{"compound": "Ge₅Se₆ (1 3 1)", "space_group": "C2/m, #12", "system": "terminated by Ge₃Se₃ (out of Ge₅Se₆) over Ge₅Se₆ and, on the other side, terminated by Ge₂Se₃ (out of Ge₅Se₆) over Ge₅Se₆", "method": "r²SCAN", "average surface formation energy [J/m2]": 0.099, "azimuthally averaged mean surface stress (tensile > 0) [N/m]": -0.5}
{"compound": "orthorhombic ZnSiN₂", "method": "DD-RSH-CAM", "calculated minimum vertical band gap [eV]": 5.888, "median of the optical transition energies [eV]": 11.41}
{"compound": "intermetallic ZnZrBi", "space_group": "P4/nmm, #129", "method": "r²SCAN+SOC", "calculated band gap [eV]": 0.00}
{"compound": "Rh/CdTe (001)", "method": "r²SCAN", "interfacial energy [J/m2]": 0.75}
{"compound": "Pd₅Te (palladium telluride)", "space_group": "C2/m, #12", "system": "(0 2 3) facet", "method": "r²SCAN+rVV10", "vacuum work function [eV]": 4.98}
{"compound": "In₅As₂Sb₃", "space_group": "Immm, #71", "system": "at the lattice parameters of In₅P₂Sb₃", "method": "r²SCAN", "DOS near E_F (about ±0.2 eV) [states/eV per atom]": 0.540}
{"compound": "RhSbP", "space_group": "P2₁/c, #14", "system": "S replacing P", "method": "r²SCAN with HSE06 band edges", "remark": "further charges may be stable", "charge-state transition level (+1/0) referenced to the VBM [eV]": 0.61, "charge-state transition level (+1/0) under the CBM [eV]": 0.12}
{"compound": "LaPd5Al2", "space_group": "I4/mmm", "method": "r²SCAN", "ΔH_f [eV/atom]": -0.90}
{"compound": "ScMn3C", "space_group": "Pm-3m", "method": "r²SCAN with spin–orbit coupling", "Sc orbital magnetic moment (spin quantization axis along [1 1̄ 1̄]) [μ_B]": -0.003, "Sc orbital magnetic moment (spin quantization axis along [110]) [μ_B]": 0.000}
{"compound": "amorphous Hf59Al34Ti7 oxide", "method": "r²SCAN+rVV10", "remark": "a learned potential made the glass", "site-averaged Al Born charge [e]": 3.00, "site-averaged Hf Born charge [e]": 4.89, "site-averaged O Born charge [e]": -2.30, "site-averaged Ti Born charge [e]": 4.56}
{"compound": "LaInS₃ (lanthanum indium sulfide)", "space_group": "P2₁/m, #11", "system": "calculated at 300 K", "method": "r²SCAN+rVV10", "lattice thermal conductivity along the a axis [W m-1 K-1]": 2.3, "lattice thermal conductivity along the b axis [W m-1 K-1]": 3.3, "κ_L,c [W m-1 K-1]": 2.0}
{"compound": "BiGaO₃ (bismuth gallium oxide)", "space_group": "Pmc2₁, #26", "method": "r²SCAN", "remark": "signs depend on the cell's orientation", "Pockels coefficient r51 [pm/V]": 12.5, "Pockels coefficient r33 [pm/V]": 8.72, "Pockels coefficient r42 [pm/V]": 2.47, "Pockels coefficient r23 [pm/V]": 1.80, "Pockels coefficient r13 [pm/V]": 1.76}